Simulation summary

formula; symmetry; method; calculated E_onset − Eg [eV]; direct-transition absorption onset at α = 10 × 10⁴ cm⁻¹ [eV]; α_direct at λ = 589 nm [per μm]; ideal solar conversion efficiency of a 0.5 micron thick PV cell without phonon-assisted absorption [%]
orthorhombic RaLaCuS3; Cmcm; r²SCAN+rVV10 shifted to the HSE06 gap; 0.54; 3.88; 0.00; 5.1